r²SCAN run on RbNp₂F₇ (space group Cmmm, orthorhombic) finished: net spin moment = 0.00 Bohr magnetons per atom
r²SCAN run on Ba₂Ni₂Ge₂N (space group C2/m, monoclinic) finished: reflectance at a wavelength of 450 nm = 41 %, reflectance at a wavelength of 550 nm = 45 %, reflectance at a wavelength of 633 nm = 47 %, reflectance at a wavelength of 650 nm = 48 %
r²SCAN run on Zn3(HPO4)(SeO3)2·H2O (space group P-1) finished: average Bader charge of Zn = 1.43 e, average Bader charge of H = 0.65 e, average Bader charge of P = 3.88 e, average Bader charge of Se = 2.08 e, average Bader charge of O = -1.30 e
HSE06 run on BiCrTaO₆ (space group Cmm2, orthorhombic) finished: calculated direct gap Eg^dir = 1.35 eV, calculated band gap with SOC = 0.85 eV
r²SCAN run on BaBeNpS₄ (space group P2₁/m, monoclinic) finished: nearest-neighbour bond length d(Be–S) = 2.08 Å, nearest-neighbour bond length d(Np–S) = 2.67 Å, nearest-neighbour bond length d(Ba–S) = 3.07 Å
PBEsol run on CdSO₄ (space group I4̄, tetragonal) finished: ρ_calc = 3.256 g/cm^3, nearest-neighbor distance averaged over all atoms = 1.604 Å, unit cell dimension a = 5.293 Å, unit-cell edge length c = 7.589 Å, average of the 4 shortest interatomic distances from the Cd site = 2.168 Å; vs experimental value: CdSO4 (orthorhombic, Pmn21): density = 4.691 g/cm³
r²SCAN run on RaOs₂O₆ (space group P3̄1m, trigonal) finished: ρ_calc = 8.19 g/cm^3, formation energy ΔEcp relative to the most competing phases = -10 meV per atom, E_coh = 5.50 eV atom⁻¹
r²SCAN run on Ag₂AlSnS₄ (space group I4̄, tetragonal) finished: net spin moment with SOC = 0.98 μB per formula unit
r²SCAN run on Ni2MnGa (space group I4/mmm) finished: shear modulus μ = 69.3 GPa, Young's modulus = 183 GPa, Poisson's ratio ν = 0.32, ρ_calc = 8.38 g/cm^3, K = 165 GPa, universal anisotropy = 3.6; vs experimental value: Ni2MnGa (Fm-3m): density = 8.13 g/cm³ (single crystal); Ni2MnGa (L2_1, Fm-3m): bulk modulus = 146 GPa
r²SCAN+rVV10 with HSE06 band edges run on Cd2ZnTe3 (space group Cc), Sm on Cd's site, site 4a at 0 0.08 0, in the growth that favours it most finished: formation energy in the +1 charge state with the Fermi level at the valence band maximum = 0.42 eV, formation energy in the 0 charge state with the Fermi level at the valence band maximum = 2.17 eV, formation energy in the -1 charge state with the Fermi level at the valence band maximum = 4.24 eV
r²SCAN run on BaAlIrO6 (space group P312) finished: Ir spin moment magnitude (with SOC) = 0.63 Bohr magnetons
r²SCAN run on MgTi₂Ir₅B₂ (space group P4/mbm, tetragonal) finished: volume per atom = 12.9 Å³/atom
r²SCAN+rVV10 run on R-3c Ba3W2O9(01-12) on R-3m CdCN2(01-12) finished: work of separation = 0.51 J/m^2, shortest film–substrate distance = 2.26 Å, interfacial dipole = -0.30 eV
HSE06 run on Co4NiVS8 (space group R3m) (remark: doubtful) finished: calculated bandgap energy = 0.65 eV
HSE06 run on Y₂NiAl₈ (space group P4/mmm, tetragonal), Al_Y⁰ center, 33-atom cell finished: density of states within about 0.4 eV of the Fermi energy = 0.280 states/eV per atom
r²SCAN+rVV10 run on orthorhombic BeO₂H₂(001) covered by cubic Pt(100) (remark: this method failed a lab check: work of separation) finished: work of separation = 0.677 J/m^2
r²SCAN run on Ni2TiSn (space group Fm-3m), (110) surface, no spin finished: vacuum work function = 4.43 eV
r²SCAN+U run on MnGaAlO₄ (space group Cmcm, orthorhombic) finished: Pugh's ratio B/G = 2.85, longitudinal elastic wave velocity (vl) = 6.94 km s⁻¹, transverse sound velocity = 3.39 km s⁻¹, average speed of sound = 3.81 km s⁻¹, characteristic Debye temperature Θ = 506 K, minimum lattice contribution to the thermal conductivity = 1.5 W m⁻¹ K⁻¹
r²SCAN+rVV10 run on CuInZrTeSe₂ (space group Cmcm, orthorhombic) (remark: has imaginary modes; may be too low, without LO-TO splitting) finished: maximum phonon frequency = 234 cm^-1
r²SCAN run on DyCo₆Ge₆ (space group P6/mmm, hexagonal) finished: interband contribution to ε2 at 0.5 eV = 65, interband contribution to ε2 at 0.75 eV = 56, interband contribution to ε2 at 1 eV = 39, interband contribution to ε2 at 1.25 eV = 30, interband contribution to ε2 at 1.5 eV = 24, interband contribution to ε2 at 2 eV = 16
r²SCAN+rVV10 run on Sr₄BiAs₂ (space group I4̄2d, tetragonal) finished: reflectance at a wavelength of 450 nm = 38 %, reflectance at a wavelength of 550 nm = 27 %, reflectance at a wavelength of 633 nm = 19 %, reflectance at a wavelength of 650 nm = 17 %
r²SCAN run on amorphous Fe₆₈Ni₁₀Mo₄Si₂B₁₆ alloy (at.%) (remark: a learned potential made the glass) finished: harmonic specific heat at 500 K = 0.473 J/(g K), harmonic specific heat at 600 K = 0.481 J/(g K)
MVS run on CaAl2O4 (space group P21/m), Ce substituting for Ca, 1 in 4 finished: total spin magnetic moment of the cell = 2.002 Bohr magnetons, largest atomic spin magnetic moment = 1.423 Bohr magnetons
r²SCAN run on Ag₂Au₆Zn₃ (space group C2/m, monoclinic) finished: B0 = 130 GPa